r²SCAN run on scandium rhodium carbide Sc3RhC4 (C2/m) finished: total magnetic moment per atom = 0.00 μB/atom
r²SCAN run on rhodium copper hydride RhCuH2 (P4/mmm) finished: total magnetic moment per atom = 0.00 μB/atom
r²SCAN run on KCO3 (P-1) finished: total magnetic moment per atom = 0.00 μB/atom
r2SCAN+rVV10 run on ZnTeO4 (P21/c) finished: total magnetic moment per atom = 0.00 μB/atom